First-principles data

compound & symmetry & system & theory & remark & result \\
\hline
K2NiF4-type Rb₂MgF₄ & - & holes in the valence band & r²SCAN + SOC & The holes are so heavy that they may hop rather than move in bands, which the calculation assumes & Seebeck coefficient at 300 K and a carrier concentration of 1e+18 cm⁻³ 846 μV K⁻¹; Seebeck coefficient at 300 K and a carrier concentration of 1e+19 cm⁻³ 648 μV K⁻¹; Seebeck coefficient at 300 K and a carrier concentration of 1e+20 cm⁻³ 450 μV K⁻¹; Seebeck coefficient at 300 K and a carrier concentration of 1e+21 cm⁻³ 257 μV K⁻¹ \\
Na₃Dy₂YTe₆ & C2/m & - & r²SCAN+rVV10 shifted to the HSE06 gap & - & n(589 nm, E ⊥ ab) 2.72; b-axis refractive index at 589 nm 3.02; index of refraction along a at a wavelength of 589 nm 3.02 \\